Simulation summary

WCS (C2/m) by PBE -> conventional cell volume (Z = 4) 143.5 Å³
CsSn2Cl5 (No. 140) by PBE -> unit cell volume (Z = 4) 1060 Å³